DFT (r2SCAN) predicts that HgPdLa (space group P-62m) has a ρa(300 K) of 66 uOhm cm and a resistivity ρc at T = 300 K of 34 uOhm cm.